Computed values

r²SCAN+rVV10 run on AsP2 [C2/m, no. 12] finished: ε_1 at 633 nm = 9.1, imaginary permittivity ε″ at 633 nm = 4.4
DFT-r2SCAN run on TiPt6Zn [P4/mmm, no. 123] finished: ε_1 at 633 nm = 11, imaginary permittivity ε″ at 633 nm = 34
DFT-r2SCAN run on FeRuRhGe [F-43m] finished: ε_1 at 633 nm = 14, imaginary permittivity ε″ at 633 nm = 28
r²SCAN+rVV10 run on Tl2Sn2Se3 [C2/m, no. 12] finished: ε_1 at 633 nm = 23, imaginary permittivity ε″ at 633 nm = 16
DFT-r2SCAN run on Ti3SiCN [P-3m1] finished: ε_1 at 633 nm = -3.5, imaginary permittivity ε″ at 633 nm = 19
DFT-r2SCAN run on Sr2MgPd3Ga4 [P-4m2, no. 115] finished: ε_1 at 633 nm = -14, imaginary permittivity ε″ at 633 nm = 11
DFT-r2SCAN run on YRhPd2B [P4/mmm, no. 123] finished: ε_1 at 633 nm = 9.8, imaginary permittivity ε″ at 633 nm = 21
DFT-r2SCAN run on PdPt6Cu [Fm-3m, no. 225] finished: ε_1 at 633 nm = -23, imaginary permittivity ε″ at 633 nm = 22
DFT-r2SCAN run on YTiRu2 [P4/mmm, no. 123] finished: ε_1 at 633 nm = 9.1, imaginary permittivity ε″ at 633 nm = 25
DFT-r2SCAN run on SrRh12Si6 [R-3m, no. 166] finished: ε_1 at 633 nm = 1.8, imaginary permittivity ε″ at 633 nm = 18
DFT-r2SCAN run on La5Au4Zn [P4/mmm, no. 123] finished: ε_1 at 633 nm = -6.5, imaginary permittivity ε″ at 633 nm = 19
DFT-r2SCAN run on Mg2RhPt [P4/mmm] finished: ε_1 at 633 nm = -10, imaginary permittivity ε″ at 633 nm = 17
DFT-r2SCAN run on Ti3NbRu4 [Pmmm, no. 47] finished: ε_1 at 633 nm = 22, imaginary permittivity ε″ at 633 nm = 33
DFT-r2SCAN run on Sc2RhIrGa4 [Amm2, no. 38] finished: ε_1 at 633 nm = -3.8, imaginary permittivity ε″ at 633 nm = 16
r²SCAN+rVV10 run on Rb4AuBr7 [C2/m, no. 12] finished: ε_1 at 633 nm = 1.5, imaginary permittivity ε″ at 633 nm = 0.52
DFT-r2SCAN run on Mg3Ir2In2 [R-3m] finished: ε_1 at 633 nm = -2.8, imaginary permittivity ε″ at 633 nm = 18
DFT-r2SCAN run on SrMg6Ag2 [P4/mmm, no. 123] finished: ε_1 at 633 nm = -20, imaginary permittivity ε″ at 633 nm = 13
DFT-r2SCAN run on SrLaRh5As2 [P4/mmm, no. 123] finished: ε_1 at 633 nm = -6.3, imaginary permittivity ε″ at 633 nm = 19
DFT-r2SCAN run on Pt5Ge [C2/m, no. 12] finished: ε_1 at 633 nm = -11, imaginary permittivity ε″ at 633 nm = 28
DFT-r2SCAN run on La8RuSn2 [C2/m, no. 12] finished: ε_1 at 633 nm = -0.75, imaginary permittivity ε″ at 633 nm = 22
DFT-r2SCAN run on SrRhPdSn2 [P4/nmm, no. 129] finished: ε_1 at 633 nm = -9.4, imaginary permittivity ε″ at 633 nm = 15
DFT-r2SCAN run on Au8Zn2Sb [C2/m, no. 12] finished: ε_1 at 633 nm = -17, imaginary permittivity ε″ at 633 nm = 19
DFT-r2SCAN run on Y3Ni2Ga7 [Cmmm, no. 65] finished: ε_1 at 633 nm = -7.6, imaginary permittivity ε″ at 633 nm = 16
r²SCAN+rVV10 run on ordered Ta5Te0.5Se1.5 [P4mm, no. 99] finished: ε_1 at 633 nm = 1.9, imaginary permittivity ε″ at 633 nm = 20
DFT-r2SCAN run on YCo2Al9 [P6/mmm, no. 191] finished: ε_1 at 633 nm = -1.3, imaginary permittivity ε″ at 633 nm = 31
r²SCAN+rVV10 run on La2N [P-3m1, no. 164] finished: ε_1 at 633 nm = -4.4, imaginary permittivity ε″ at 633 nm = 9.2
DFT-r2SCAN run on MgHfPd2Cu2Al2 [P-4m2] finished: ε_1 at 633 nm = -4.9, imaginary permittivity ε″ at 633 nm = 16
DFT-r2SCAN run on LaMgCu4 [F-43m] finished: ε_1 at 633 nm = -9.0, imaginary permittivity ε″ at 633 nm = 17
r²SCAN+rVV10 run on SrSb [P6_3/mmc, no. 194] finished: ε_1 at 633 nm = 4.8, imaginary permittivity ε″ at 633 nm = 2.5
DFT-r2SCAN run on NaCdIn2 [Cmcm, no. 63] finished: ε_1 at 633 nm = -10, imaginary permittivity ε″ at 633 nm = 27
DFT-r2SCAN run on La2Pd2Ga [Immm] finished: ε_1 at 633 nm = -3.3, imaginary permittivity ε″ at 633 nm = 19
r²SCAN+rVV10 run on CaLa2ScTe4 [P2/m, no. 10] finished: ε_1 at 633 nm = 1.6, imaginary permittivity ε″ at 633 nm = 2.6